Simulation summary

[MACE-MPA-0 (machine-learned potential)] alumina (Al₂O₃) (R-3, No. 148): conventional cell volume (hexagonal axes) = 275.7 Å³, number of formula units Z = 6, volume per atom = 9.191 Å³
[DFT-PBEsol] In₂GaAsSb₂ (Cm, No. 8): cell volume V = 287.1 Å³, number of formula units Z = 2
[HISS] Mg₂Y intermetallic (P6/mmm, No. 191): cell volume (3 atoms) = 81.22 Å³
[DFT-r2SCAN] CaFe₂Si₂N (I4/mmm, No. 139): cell volume (Z = 2) = 166.9 Å³
[DFT-r2SCAN] MnRhNiGe (F-43m): conventional cell volume = 209.1 Å³, number of formula units Z = 4
[DFT-PBE] scandium tantalate (ScTaO₄) (P-4m2, No. 115): conventional cell volume (6 atoms) = 64.92 Å³
[DFT-r2SCAN] Sr2MgOsO6 (I4/m): cell volume V (20 atoms) = 244.0 Å³
[DFT-r2SCAN] rock-salt LaP (Fm-3m): conventional cell volume (Z = 4) = 223.9 Å³, volume per atom = 27.98 Å³
[HISS+SOC] Ta₂W₂Nb intermetallic (I4mm, No. 107): unit cell volume (Z = 2) = 169.9 Å³, volume per atom = 16.99 Å³
[DFT-PBEsol] L21 MnFe₂Ga (remark: not the ground state): volume of the unit cell (Z = 4) = 176.9 Å³
[SCAN] HfRuCu₄ intermetallic (F-43m, No. 216): cell volume V = 310.2 Å³, number of atoms in the cell = 24
[DFT-r2SCAN] Nb₆InBi intermetallic (Pm-3, No. 200): unit-cell volume = 151.9 Å³, number of atoms in the cell = 8
[DFT-r2SCAN] La6Ga24Sb29 (P-3m1): volume of the unit cell (59 atoms) = 1769 Å³
[rev-vdW-DF2] TiMoSe₂Te₂ (P-6m2, No. 187): volume of the unit cell = 140.4 Å³, number of atoms in the cell = 6
[DFT (LDA)] FeSi-type PtAl: unit cell volume = 113.7 Å³, number of atoms in the cell = 8
[PBE+D3(BJ)] FeTaP₂I₂ (P-6m2, No. 187): cell volume V (6 atoms) = 122.3 Å³
[SevenNet-0 (machine-learned potential)] Sc₈P₃I₃ (C2/m, No. 12): volume of the unit cell = 677.0 Å³, number of formula units Z = 2
[TM] YGeNO₂ (Imma, No. 74): unit cell volume (Z = 4) = 216.9 Å³
[SCAN] hafnium platinum oxide (HfPt₂O₆) (P-31m, No. 162): cell volume (Z = 1) = 100.9 Å³
[DFT-PBEsol] lithium platinum antimonide (Li₂PtSb) (F-43m, No. 216): cell volume V = 247.4 Å³, number of formula units Z = 4
[r2SCAN+U+rVV10] Ti₂I₃Br₃ (P-62m, No. 189): cell volume V = 270.2 Å³, number of formula units Z = 1, volume per atom = 33.77 Å³
[DFT-PBE] CaSbI (Fmmm): cell volume = 818.4 Å³, number of formula units Z = 8
[PET-OMat-S (machine-learned potential)] NbWGeSi₃ (Amm2, No. 38): unit cell volume (Z = 2) = 175.6 Å³
[SCAN] rock-salt titanium nitride (Fm-3m, No. 225): volume of the unit cell = 75.96 Å³, number of atoms in the cell = 8
[rVV10] LaBiH₂I₄ (C2/m, No. 12): unit cell volume = 945.6 Å³, number of formula units Z = 4, volume per atom = 29.55 Å³
[rev-vdW-DF2] GaGeTe (R-3m): unit-cell volume (hexagonal axes) = 509.2 Å³, number of formula units Z = 6
[r2SCAN+rVV10] palladium gold thallium selenide (Pd₃AuTl₂Se) (R-3m, No. 166): volume of the conventional unit cell (hexagonal axes) = 825.7 Å³, number of atoms in the cell = 42
[DFT-r2SCAN] cadmium mercury magnesium oxide (Cd₃HgMg₂O₆) (P1, No. 1): volume of the unit cell (12 atoms) = 178.7 Å³
[SevenNet-l3i5 (machine-learned potential)] tin cadmium zinc oxide (Sn₂CdZnO₄) (P4/mmm, No. 123): cell volume = 114.9 Å³, number of formula units Z = 1
[PET-OMat-S (machine-learned potential)] Ca₂Mg₂CdCuS₆ (P31m, No. 157): cell volume V (Z = 1) = 264.6 Å³
[PBE+U] Sc2V3InO9 (P63cm): volume of the conventional unit cell (30 atoms) = 360.6 Å³
[DFT-PBEsol] lithium indium lead oxide (LiInPb₂O₆) (Pmm2, No. 25): unit cell volume = 150.1 Å³, number of formula units Z = 1